We ran DFT (PBEsol) on Ti₂Ga in P6₃/mmc, no. 194 (-1.5% biaxial strain parallel to (0001)) and found that its phonon-limited in-plane resistivity ρab at 300 K is 70.71 uOhm cm, its phonon resistivity ρph parallel to c at T = 300 K is 34.80 uOhm cm, its e-ph coupling constant is 0.562 and its electron mean free path (EMFP) at 300 K is 2.228 nm. We ran DFT (PBEsol) on ε-Ti₂N and found that its phonon-limited in-plane resistivity ρab at 300 K is 32.26 uOhm cm, its phonon resistivity ρph parallel to c at T = 300 K is 12.38 uOhm cm, its e-ph coupling constant is 0.317 and its electron mean free path (EMFP) at 300 K is 6.362 nm.